DFT results

When Tc₄Al₃ (I4/mmm, #139) is calculated with r2SCAN meta-GGA, the ρ(300 K) for 8 nm × 8 nm wire (r2SCAN, SOC-corrected where applicable) is 30.7 μΩ cm, the Drude relaxation time at room temperature (r2SCAN, with any spin-orbit correction) is 20.0 fs, the ρ_ph(77 K) from Ziman's formula (r2SCAN, with any SOC correction) is 2.49 μΩ cm, the unscreened plasma frequency ω_p from the r²SCAN functional is 3.26 eV, the phonon-limited TCR at room temperature (r2SCAN, including any SOC correction) is 0.390 % per K and the resistivity anisotropy ρ_max/ρ_min (r2SCAN, with any spin-orbit correction) is 5.20.

We ran r2SCAN meta-GGA on Nb₃Ga₂ (P4/mbm, #127) (spin-orbit: if heavy) and found that its ρ(300 K) for 8 nm × 8 nm wire (r2SCAN, SOC-corrected where applicable) is 24.0 μΩ cm.